According to MACE-MPA-0 (machine-learned potential), Bi₂InO₄F in C2/m has a volume of the unit cell of 232.4 Å³, a number of formula units Z of 2 and a volume per atom of 14.52 Å³.
According to hybrid DFT (HSE06), HfNb₂TiC₄ in P2/m has a volume of the unit cell of 89.00 Å³, a number of atoms in the cell of 8 and a volume per atom of 11.12 Å³.
According to SevenNet-l3i5 (machine-learned potential), IrNiGe₂ in Pmn2₁ has a volume of the unit cell (Z = 2) of 119.1 Å³.
At the PET-MAD-S 1.6 (machine-learned potential) level, MgHgZn₃S₅ in R3m shows a volume of the unit cell (hexagonal axes) of 642.2 Å³ and a number of formula units Z of 3.
At the r2SCAN+D3(BJ)-ATM level, Cs₂TeCl₄I₂ in I4/mmm shows a volume of the unit cell (Z = 2) of 659.5 Å³.
According to r2SCAN+D3(BJ), Al₄N₃Sb in P3m1 (remark: doubtful: the cell may not be fully relaxed) has a volume of the unit cell of 328.2 Å³, a number of atoms in the cell of 16 and a volume per atom of 20.51 Å³.
According to DFT-PBE, La₄Sb₃P in Pm-3m has a volume of the unit cell of 267.5 Å³ and a number of formula units Z of 1.
At the r2SCAN+rVV10 level, CuAs in P63/mmc shows a volume of the unit cell of 62.40 Å³ and a number of formula units Z of 2.